Simulation summary

Ba4SbTe2Br (I4/mmm, no. 139) / r2SCAN+D3(BJ) / harmonic average of the effective mass of holes over crystal directions 0.407 m_e